Ba2MnZrS5 in No. 36 was studied in r2SCAN+rVV10, where its conduction-band effective mass along a equals 0.29 mₑ, its electron effective mass along c equals 1.0 mₑ and its electron effective mass along the b axis equals 5.0 mₑ.